First-principles data

## chalcopyrite ZnGeP2 (I-42d)
PBE0 results
unit cell volume (Z = 4): 321.1 Å³
volume per atom: 20.07 Å³